Computed values

Compound & Symmetry & Functional & Result \\
\hline
cubic Nb6PdRu & Pm-3, cubic & r2SCAN & PDOS(EF) of niobium 4d orbitals per eV per atom of Nb 0.73; PDOS(EF) of ruthenium 4d orbitals per eV per atom of Ru 0.26; PDOS(EF) of palladium 4d orbitals per eV per atom of Pd 0.51 \\
rhombohedral Cd3InLa4 & R-3m, rhombohedral & r2SCAN & PDOS(EF) of lanthanum 5d orbitals per eV per atom of La 1.18; PDOS(EF) of lanthanum 4f orbitals per eV per atom of La 0.14; PDOS(EF) of cadmium 4d orbitals per eV per atom of Cd 0.012; PDOS(EF) of indium 5s orbitals per eV per atom of In 0.041; PDOS(EF) of indium 5p orbitals per eV per atom of In 0.78 \\
RhCuB & Fdd2 & r2SCAN & PDOS(EF) of rhodium 4d orbitals per eV per atom of Rh 0.29; PDOS(EF) of copper 3d orbitals per eV per atom of Cu 0.070; PDOS(EF) of boron 2p orbitals per eV per atom of B 0.18 \\
tetragonal HfSn2Zr2 & P4/mbm, tetragonal & r2SCAN & PDOS(EF) of hafnium 5d orbitals per eV per atom of Hf 1.20; PDOS(EF) of zirconium 4d orbitals per eV per atom of Zr 0.93; PDOS(EF) of tin 5s orbitals per eV per atom of Sn 0.007; PDOS(EF) of tin 5p orbitals per eV per atom of Sn 0.13 \\
tetragonal La2Pd4SnZn3 & P-4m2, tetragonal & r2SCAN & PDOS(EF) of lanthanum 5d orbitals per eV per atom of La 1.04; PDOS(EF) of lanthanum 4f orbitals per eV per atom of La 0.10; PDOS(EF) of palladium 4d orbitals per eV per atom of Pd 0.21; PDOS(EF) of zinc 3d orbitals per eV per atom of Zn 0.010; PDOS(EF) of tin 5s orbitals per eV per atom of Sn 0.019; PDOS(EF) of tin 5p orbitals per eV per atom of Sn 0.70 \\
orthorhombic As4Sc5Te & Immm, orthorhombic & r2SCAN & PDOS(EF) of scandium 3d orbitals per eV per atom of Sc 0.36; PDOS(EF) of arsenic 4s orbitals per eV per atom of As 0.001; PDOS(EF) of arsenic 4p orbitals per eV per atom of As 0.046; PDOS(EF) of tellurium 5s orbitals per eV per atom of Te 0.001; PDOS(EF) of tellurium 5p orbitals per eV per atom of Te 0.041 \\
hexagonal MnRu3 & P6_3/mmc, hexagonal & r2SCAN & PDOS(EF) of manganese 3d orbitals per eV per atom of Mn 0.46; PDOS(EF) of ruthenium 4d orbitals per eV per atom of Ru 0.68 \\
D022 NbPd3 & - & r2SCAN & PDOS(EF) of niobium 4d orbitals per eV per atom of Nb 1.06; PDOS(EF) of palladium 4d orbitals per eV per atom of Pd 0.16 \\